Computed values

Crystal; Space group; Method; Result
B2 YIr; Pm-3m; B3LYP; "unit cell volume 41.24 Å³; number of formula units Z 1"
NbRh2Al3 intermetallic; P4/mmm, tetragonal; optPBE-vdW; "volume of the unit cell 88.17 Å³; number of formula units Z 1"